Formula & Space group & System & Functional & Result & observed \\
\hline
Ag2Pd2O7 & Fd-3m & - & r2SCAN, harmonic & r2SCAN ratio of the top to the bottom of the first phonon gap (1 if gapless) 1.15; zero-point energy (r2SCAN) 64.5 meV atom⁻¹; lattice vibrational entropy (r2SCAN, T = 298 K) 217 J/(mol K) & - \\
Mg₆SiO₈ & Fm3̄m & - & r2SCAN, harmonic & r2SCAN ratio of the top to the bottom of the first phonon gap (1 if gapless) 1; zero-point energy (r2SCAN) 81.3 meV atom⁻¹; lattice vibrational entropy (r2SCAN, T = 298 K) 186 J/(mol K) & - \\
Tb₄Ga₁₃ & Im3̄m & - & r2SCAN, harmonic & r2SCAN ratio of the top to the bottom of the first phonon gap (1 if gapless) 1; zero-point energy (r2SCAN) 22.3 meV atom⁻¹; lattice vibrational entropy (r2SCAN, T = 298 K) 699 J/(mol K) & - \\
Ba₇Ca(O₂)₈ & Cm & - & r2SCAN, harmonic & r2SCAN ratio of the top to the bottom of the first phonon gap (1 if gapless) 2.29; zero-point energy (r2SCAN) 48.6 meV atom⁻¹; lattice vibrational entropy (r2SCAN, T = 298 K) 684 J/(mol K) & - \\
MgAl₂Te₄ & Amm2 & - & r2SCAN+rVV10, harmonic & r2SCAN ratio of the top to the bottom of the first phonon gap (1 if gapless) 1.07; zero-point energy (r2SCAN) 31.0 meV atom⁻¹; lattice vibrational entropy (r2SCAN, T = 298 K) 265.3 J/(mol K) & - \\
Sc4AsTe3 & P63/mmc & - & r2SCAN+rVV10, harmonic & r2SCAN ratio of the top to the bottom of the first phonon gap (1 if gapless) 1.12; zero-point energy (r2SCAN) 29.6 meV atom⁻¹; lattice vibrational entropy (r2SCAN, T = 298 K) 274.4 J/(mol K) & - \\
Sc₈Ti₁₀N₂₁ & C2/m & - & r2SCAN, harmonic & r2SCAN ratio of the top to the bottom of the first phonon gap (1 if gapless) 1; zero-point energy (r2SCAN) 73.0 meV atom⁻¹; lattice vibrational entropy (r2SCAN, T = 298 K) 612 J/(mol K) & - \\
CdIn₃Sb₃Te & R3m & element: Te & r2SCAN+rVV10, harmonic & r2SCAN ratio of the top to the bottom of the first phonon gap (1 if gapless) 1; zero-point energy (r2SCAN) 20.9 meV atom⁻¹; lattice vibrational entropy (r2SCAN, T = 298 K) 360.8 J/(mol K); Te phonon band center from r2SCAN 102 cm^-1; r²SCAN average force constant of tellurium 91 N/m; single-axis r.m.s. atomic displacement √⟨u²⟩ of Te at T = 0 K (r2SCAN meta-GGA) 0.0417 Å & - \\
TlPb₂ & P3̄m1 & - & r2SCAN, harmonic & r2SCAN ratio of the top to the bottom of the first phonon gap (1 if gapless) 1; zero-point energy (r2SCAN) 8.2 meV atom⁻¹; lattice vibrational entropy (r2SCAN, T = 298 K) 195.3 J/(mol K) & - \\
TlV₃O₈ & P2₁/m & - & r2SCAN, harmonic & r2SCAN ratio of the top to the bottom of the first phonon gap (1 if gapless) 1.19; zero-point energy (r2SCAN) 72.5 meV atom⁻¹; lattice vibrational entropy (r2SCAN, T = 298 K) 262 J/(mol K) & - \\
Sr₂IrTaO₆ & P2₁/c & - & r2SCAN, harmonic & r2SCAN ratio of the top to the bottom of the first phonon gap (1 if gapless) 1.38; zero-point energy (r2SCAN) 60.2 meV atom⁻¹; lattice vibrational entropy (r2SCAN, T = 298 K) 228 J/(mol K) & - \\
Ti₄Ge₃Si & P2₁/m & - & r2SCAN, harmonic & r2SCAN ratio of the top to the bottom of the first phonon gap (1 if gapless) 1.13; zero-point energy (r2SCAN) 43.0 meV atom⁻¹; lattice vibrational entropy (r2SCAN, T = 298 K) 203.2 J/(mol K) & - \\
germanium disulfide (GeS2) & P4₂/nmc & - & r2SCAN+D4, harmonic & r2SCAN ratio of the top to the bottom of the first phonon gap (1 if gapless) 1.35; zero-point energy (r2SCAN) 44.9 meV atom⁻¹; lattice vibrational entropy (r2SCAN, T = 298 K) 81.9 J/(mol K) & GeS2 (phase not stated): standard entropy 87 J/(mol K) (298 K) \\
Ca2Al5F19 & C2/m & - & r2SCAN, harmonic & r2SCAN ratio of the top to the bottom of the first phonon gap (1 if gapless) 1; zero-point energy (r2SCAN) 66.0 meV atom⁻¹; lattice vibrational entropy (r2SCAN, T = 298 K) 486 J/(mol K) & - \\
wadeite-type Rb₂HfSi₃O₉ & - & - & r2SCAN, harmonic & r2SCAN ratio of the top to the bottom of the first phonon gap (1 if gapless) 1.06; zero-point energy (r2SCAN) 81.3 meV atom⁻¹; lattice vibrational entropy (r2SCAN, T = 298 K) 309 J/(mol K) & - \\
ScTi2N3 & P-3m1 & - & r2SCAN, harmonic & r2SCAN ratio of the top to the bottom of the first phonon gap (1 if gapless) 1.16; zero-point energy (r2SCAN) 74.0 meV atom⁻¹; lattice vibrational entropy (r2SCAN, T = 298 K) 87.0 J/(mol K) & - \\
Ca₇PbPd₈Te₈O₄₈ & P3̄ & element: Pb & r2SCAN, harmonic & r2SCAN ratio of the top to the bottom of the first phonon gap (1 if gapless) 1.34; zero-point energy (r2SCAN) 72.5 meV atom⁻¹; lattice vibrational entropy (r2SCAN, T = 298 K) 1274 J/(mol K); Pb phonon band center from r2SCAN 83 cm^-1; r²SCAN average force constant of lead 103 N/m; single-axis r.m.s. atomic displacement √⟨u²⟩ of Pb at T = 0 K (r2SCAN meta-GGA) 0.0331 Å & - \\
CaAl2O4 & Fd-3m & - & r2SCAN, harmonic & r2SCAN ratio of the top to the bottom of the first phonon gap (1 if gapless) 1.01; zero-point energy (r2SCAN) 77.9 meV atom⁻¹; lattice vibrational entropy (r2SCAN, T = 298 K) 101.5 J/(mol K) & CaAl2O4 (P21/c): standard entropy 114 J/(mol K) (298 K) \\
Y₃GeN₂ & P6₃/mmc & - & r2SCAN+rVV10, harmonic & r2SCAN ratio of the top to the bottom of the first phonon gap (1 if gapless) 1.25; zero-point energy (r2SCAN) 45.9 meV atom⁻¹; lattice vibrational entropy (r2SCAN, T = 298 K) 160.2 J/(mol K) & - \\
Ba7CaW8O32 & I-4 & - & r2SCAN, harmonic & r2SCAN ratio of the top to the bottom of the first phonon gap (1 if gapless) 1.2; zero-point energy (r2SCAN) 63.8 meV atom⁻¹; lattice vibrational entropy (r2SCAN, T = 298 K) 1229 J/(mol K) & - \\
Nb₃Tc₄Ga₂ & I4/mmm & - & r2SCAN, harmonic & r2SCAN ratio of the top to the bottom of the first phonon gap (1 if gapless) 1; zero-point energy (r2SCAN) 35.0 meV atom⁻¹; lattice vibrational entropy (r2SCAN, T = 298 K) 262.8 J/(mol K) & - \\
Zr3SnO8 & P-43m & - & r2SCAN, harmonic & r2SCAN ratio of the top to the bottom of the first phonon gap (1 if gapless) 1.01; zero-point energy (r2SCAN) 69.0 meV atom⁻¹; lattice vibrational entropy (r2SCAN, T = 298 K) 220 J/(mol K) & - \\
Ag₂BeSnSe₄ & I4̄ & - & r2SCAN+rVV10, harmonic & r2SCAN ratio of the top to the bottom of the first phonon gap (1 if gapless) 1.21; zero-point energy (r2SCAN) 31.0 meV atom⁻¹; lattice vibrational entropy (r2SCAN, T = 298 K) 312.8 J/(mol K) & - \\
Hf3SiC & Cmcm & element: C & r2SCAN, harmonic & r2SCAN ratio of the top to the bottom of the first phonon gap (1 if gapless) 1.45; zero-point energy (r2SCAN) 46.3 meV atom⁻¹; lattice vibrational entropy (r2SCAN, T = 298 K) 139.0 J/(mol K); C phonon band center from r2SCAN 549 cm^-1; r²SCAN average force constant of carbon 217 N/m; single-axis r.m.s. atomic displacement √⟨u²⟩ of C at T = 0 K (r2SCAN meta-GGA) 0.052 Å & - \\